Simulation summary

Calculations on U2Co2Sn (P4/mbm) with PET-OMat-S (machine-learned potential) yield a volume of the unit cell of 182.9 Å³, a number of atoms in the cell of 10 and a volume per atom of 18.29 Å³.
Calculations on VTaC2 (R-3m) with r²SCAN+SOC yield a unit cell volume (hexagonal axes, Z = 3) of 120.8 Å³ and a volume per atom of 10.07 Å³.
With DFT-r2SCAN, we obtain for PrRuSn (Pnma) a cell volume V of 275.3 Å³, a number of atoms in the cell of 12 and a volume per atom of 22.94 Å³.
With DFT-r2SCAN, we obtain for Y4PtO4(PO4)3 (P1) a unit cell volume of 283.2 Å³ and a number of formula units Z of 1.
Calculations on Fe$_{6}$AlGe$_{2}$ (No. 189) with DFT-HSE06 (remark: doubtful: it relaxed to a cell whose proportions differ from the given one's by over 8%) yield a unit cell volume of 118.9 Å³ and a number of atoms in the cell of 9.
Calculations on Fe$_{2}$Co$_{2}$Ni$_{3}$Pt (No. 107) with EAM (force field) yield a unit-cell volume of 181.7 Å³, a number of atoms in the cell of 16 and a volume per atom of 11.36 Å³.
With DFT-r2SCAN, we obtain for BAs3N (P1) a unit-cell volume (Z = 10) of 1134 Å³.
Calculations on WAlO$_{4}$ (No. 65) with BEEF-vdW yield a conventional cell volume (12 atoms) of 122.8 Å³ and a volume per atom of 10.24 Å³.